crystal	symmetry	functional	cell volume [Å³]	number of atoms in the cell	volume per atom [Å³]
ZrSnO₄	Pmma	rigid-ion Morse (force field)	298.0	24	12.42